Simulation summary

Task: estimate the r2SCAN+U+rVV10 result for Na2VCl5 (C2/m, No. 12).
Answer: total magnetic moment per atom 0.00 μ_B/atom

Q: What does r2SCAN+rVV10 give for cubic PrCd(110) grown on rhombohedral LaAlO3(10-14) (remark: this method failed a lab check: work of separation)?
A: The separation work is 2.07 J m-2.

Q: What does r2SCAN+rVV10 give for 1L SnS/TiS2?
A: The unrelaxed work of separation W_sep is 0.406 J m-2, the sheet-to-surface distance is 2.96 Å, the contact work function is 5.92 eV and the change in E_vac after adding the 2D layer is -0.949 eV.

Q: What does r2SCAN give for double perovskite Sr2YSbO6 (at 300 K)?
A: The intragranular κ_lat along the a axis (grain size 100 nm) is 2.4 W/mK, the intragranular κ_lat along the b axis (grain size 100 nm) is 2.3 W/mK and the κL along c in a single 100 nm grain is 2.5 W/mK.

Q: What does r2SCAN give for Ta2C (Pnma) (remark: metallic, and in good metals electrons carry most of the heat)?
A: The bulk-to-shear modulus ratio is 1.72, the speed of sound (longitudinal) is 5.69 km/s, the shear wave velocity is 3.26 km/s, the Debye-averaged speed of sound is 3.62 km/s, the Debye temperature is 449 K and the minimum lattice contribution to the thermal conductivity is 1.2 W/mK.

Task: estimate the r2SCAN result for CaZnGe (10-10) (P63/mmc, No. 194) (terminated by half a layer of Ca, with ZnGe beneath).
Answer: surface energy 1.27 J m-2

Task: estimate the r2SCAN+U result for MgMnTi2O6 (R3, No. 146).
Answer: average second-order on-site IFC of Mg atoms 149 N/m, average second-order on-site IFC of Mn atoms 149 N/m, average second-order on-site IFC of Ti atoms 382 N/m and average second-order on-site IFC of O atoms 208 N/m

Q: What does r2SCAN give for LaHO (P4/nmm, No. 129)?
A: The energy offset between the first and second valence bands is 0.35 eV.